Calculated properties

Calculations on tetragonal CaAcGaO4 (space group I4mm) (using the SrAcGaO4 cell parameters) with HSE06+BSE yield a BSE refractive index at 589 nm of 2.129.